Computed values

Q: What does MACE-MPA-0 (machine-learned potential) give for Ba2ZnO3 [No. 15]?
A: The volume of the unit cell is 879.8 Å³, the number of atoms in the cell is 48 and the volume per atom is 18.33 Å³.

Task: estimate the r²SCAN result for W5Ti3 [No. 155].
Answer: volume of the unit cell (hexagonal axes, 24 atoms) 387.9 Å³